compound	symmetry	system	functional	remark	result
triclinic K2Sb2STeSe2	P1	-	PET-OMat-S (machine-learned potential)	-	polycrystalline transverse sound velocity 1.369 km/s; Θ_D (elastic) 137.4 K
BaSrAl2Ge2N6	Pmc21	(110) surface, atoms: as cut	DFT-r2SCAN	-	surface semi-local DFT ionization potential (IP) 3.65 eV; surface χ (semilocal DFT) 1.07 eV
Mg14FeAlO16	Pmmm	-	r2SCAN+U	-	elastic constant C44 118 GPa; elastic constant C55 135 GPa; elastic constant C66 151 GPa
monoclinic Cu2HgSnTe2S2	C2	-	r2SCAN with spin–orbit coupling	The undoped crystal's own electrons and holes change the coefficient by 10 μV/K or more up to 10¹⁹ per cm³ at 300 K, up to 10²⁰ at 600 K and up to 10²⁰ at 900 K, and the second set's often at heavier doping and lower temperature too. Those values, of which some even have their sign reversed, hang on the gap, and on giving electrons and holes the same relaxation time. r2SCAN usually makes a gap too narrow. HSE06 gives these bands a gap of 0.51 eV	S (undoped, highest-σ direction, 300 K) -58 μV/K; S (undoped, highest-σ direction, 600 K) -98 μV/K; S (undoped, highest-σ direction, 900 K) -82 μV/K; 300 K undoped thermopower along the axis of second-highest σ -91 μV/K; 600 K undoped thermopower along the axis of second-highest σ -72 μV/K; 900 K undoped thermopower along the axis of second-highest σ -118 μV/K
Ho10Pb4C3	I4/mmm	-	DFT-r2SCAN	-	ΔE_f -0.74 eV atom⁻¹
Y2NbPd9	P4/mmm	-	DFT-r2SCAN	-	absorption cross section per particle volume (C_abs/V) for a small sphere immersed in water, 400 to 700 nm 9.2 μm²/μm³; absorption cross section per particle volume (C_abs/V) for a small sphere immersed in water, 700 to 1350 nm 2.3 μm²/μm³
tetragonal LiAgZnSiSe4	I-4	-	DFT-r2SCAN	-	CBM effective mass 0.21 m_e
rhombohedral Mo4Rh	R-3m	-	r2SCAN+SOC	-	cell volume per atom 15.4 Å^3/atom
orthorhombic V2SiSe4	Pnma	temperature: 300	DFT-r2SCAN	without scattering by spins	LTC in the direction of easiest heat flow at 300 K from the phonon Boltzmann equation at the r2SCAN level 9.78 W/(m·K); direction-averaged phonon thermal conductivity of the isotopically pure crystal at 300 K from the Boltzmann transport equation with r2SCAN 7.91 W/(m·K); aa component of the lattice thermal conductivity tensor at 300 K (BTE with r2SCAN force constants) 5.88 W/(m·K); phonon thermal conductivity along b at 300 K from r²SCAN Boltzmann transport calculations 7.13 W/(m·K); κ_L,c(300 K) from DFT (r2SCAN) + phonon BTE 9.78 W/(m·K)
HfNbP	Pnma	-	DFT-r2SCAN	-	elastic constant C44 130 GPa; elastic constant C55 85.6 GPa; elastic constant C66 139 GPa
chalcopyrite-type ZnSiP2	-	antisite phosphorus on the zinc sublattice (P(Zn))	DFT-HSE06	-	acceptor ionization energy (0/−1) 1.56 eV; E_c − ε(0/−1) 0.43 eV
La2Pd4InSn	P-3m1	-	DFT-r2SCAN	-	lightness in the CIE L*a*b* color space 65; a* 11; color parameter b* -2; C* 11
D03 LaMg3 (100)/wolframite-type ZnWO4 (110) stack	-	-	r2SCAN+rVV10	-	shortest distance across the interface 1.97 Å; interface dipole potential step ΔV -2.58 eV
SrPd2Ag3	P6/mmm	-	DFT-r2SCAN	-	worst-axis resistivity scaling figure of merit ρ_0 × λ 16.4 ×10⁻¹⁶ Ω m²
cubic MgTiNi2	Fm-3m	-	DFT-PBEsol	-	frequency of the lowest Γ-point optical mode (negative values denote imaginary frequencies) 139.2 cm-1; 300 K electron mean free path 4.564 nm
rhombohedral KYO2	R-3m	-	DFT-r2SCAN	-	E_above_hull 0.0 meV per atom; cohesive energy (E_coh) 5.68 eV atom⁻¹; calculated density 4.15 g cm⁻³
triclinic MgSc3GeN5	P1	-	DFT-r2SCAN	-	ΔE_f -1.54 eV atom⁻¹
triclinic RbPdHBr6	P-1	-	r2SCAN+rVV10	-	E_above_hull 56 meV per atom; cohesive energy (E_coh) 2.49 eV atom⁻¹; calculated density 4.22 g cm⁻³
rhombohedral CaPd4In2Ga	R-3m	-	DFT-r2SCAN	metallic, and in good metals electrons carry most of the heat	B/G ratio 2.91; speed of longitudinal sound waves 3.36 km/s; transverse elastic wave velocity v_t 1.63 km/s; average sound velocity 1.83 km/s; Θ_D 208 K; minimum lattice thermal conductivity 0.54 W/(m·K)
triclinic C20H22N2NiO10S2	P-1	-	r2SCAN+rVV10	-	E_above_hull 185 meV per atom; cohesive energy (E_coh) 4.90 eV atom⁻¹; calculated density 1.73 g cm⁻³
tetragonal CrRhPt2	P4/mmm	-	DFT-r2SCAN	-	site-resolved magnetic moment (Cr) 2.90 μB; site-resolved magnetic moment (Rh) -0.34 μB; site-resolved magnetic moment (Pt) -0.13 μB
tetragonal Sc2RhZn	P4/mmm	-	DFT-r2SCAN	-	cell volume per atom 17.6 Å^3/atom
orthorhombic Sc2HfRh3Si3	Amm2	-	DFT-r2SCAN	-	mean atoms-in-molecules (AIM) basin volume for Sc 10.3 Å3; mean atoms-in-molecules (AIM) basin volume for Hf 13.4 Å3; mean atoms-in-molecules (AIM) basin volume for Rh 19.2 Å3; mean atoms-in-molecules (AIM) basin volume for Si 16.4 Å3
rhombohedral Mg2Al3Sn	R-3m	-	DFT-r2SCAN	-	number of 3p electrons per aluminum atom in filled states 2.5; centroid of the occupied Al 3p PDOS (E_F = 0) -3.95 eV; number of 5s electrons per tin atom in filled states 1.5; centroid of the occupied Sn 5s PDOS (E_F = 0) -7.25 eV; number of 5p electrons per tin atom in filled states 3.2; centroid of the occupied Sn 5p PDOS (E_F = 0) -3.37 eV
tetragonal Ga5Al3As8	P-4	(110) facet	DFT-r2SCAN	-	γ_surf 0.77 J m-2
orthorhombic Sc3Ni4Ge2Si2	Immm	-	DFT-r2SCAN	-	r²SCAN fraction of the positive part of CTE(300 K) compensated by modes with γ_i < 0 0.00 %; r2SCAN full-QHA average linear CTE at 300 K 10.9 ppm/K; r2SCAN mismatch in average coefficient of linear thermal expansion at 300 K against a target of 21 × 10⁻⁶/K 10.6 ppm/K
rhombohedral Ca3MoO6	R-3	-	DFT-HSE06	-	frequency of the lowest Γ-point optical mode (negative values denote imaginary frequencies) 111.8 cm-1
monoclinic NH4La(SO4)2	P2_1/m	-	DFT-r2SCAN	-	E_above_hull 0.0 meV per atom; cohesive energy (E_coh) 4.59 eV atom⁻¹; calculated density 3.26 g cm⁻³
tetragonal Ba8Sb4H2O	I4/mmm	-	r2SCAN with spin–orbit coupling	-	E_g (r2SCAN+SOC) 0.75 eV
cubic CoSi (100)/cubic Ge (100) stack	-	-	r2SCAN+rVV10	this method failed a lab check: work of separation	interface separation energy 2.05 J m-2
monoclinic Bi2PtIrO8	P2/m	-	DFT-r2SCAN	-	Ir–O nearest-neighbor distance 1.89 Å; Pt–O nearest-neighbor distance 1.99 Å; Bi–O nearest-neighbor distance 2.19 Å
monoclinic NaSbS2	-	(001) facet, terminated by NaSbS2 over NaSbS2, from the bulk band edges	DFT-r2SCAN	-	surface ionization potential (IP) 4.77 eV